compound & space group & system & functional & 100 × F$_{cubic}$/F$_{harmonic}$ at classical thermal displacements & percentage of the inverse lifetime of heat-carrying phonons due to four-phonon collisions & Wigner coherence term as a percentage of total κ$_L$ \\
\hline
Cu2Cr3HfSe8 & R-3m & at 300 K & r2SCAN meta-GGA & 20 & 9 & 3 \\
Sc4Se5S & C2/m & at 600 K & r2SCAN meta-GGA & 28 & 13 & 14 \\
MgScO(BO3) & Pnma & at 300 K & r2SCAN meta-GGA & 13 & 11 & 10 \\
Rb$_6$AlSb$_3$ & P2$_1$/m & evaluated at temperature T = 300 K & r²SCAN+rVV10 & 25 & 17 & 35 \\
BiCr$_3$(BO$_3$)$_4$ & R32 & evaluated at temperature T = 300 K & r²SCAN+U & 12 & 7 & 5 \\
RbCdBr$_3$ & Pnma & evaluated at temperature T = 300 K & r²SCAN+rVV10 & 28 & 11 & 27 \\
γ-TiCu & P4/nmm & evaluated at temperature T = 300 K & r2SCAN meta-GGA & 14 & 10 & 1 \\